Formula & Space group & System & Functional & Result \\
\hline
Cs2AgAs & Cmcm & +4.5% biaxial strain in the (001) plane & DFT (r2SCAN) & longest Ag–X distance (X = first-shell neighbor) 2.554 angstrom; strain perpendicular to the (001) plane -3.705 % \\
monoclinic Ag$_{3}$As$_{11}$ & Cm & under biaxial strain of +1% in the (001) plane & hybrid DFT (HSE06) & longest Ag–X distance (X = first-shell neighbor) 2.778 angstrom \\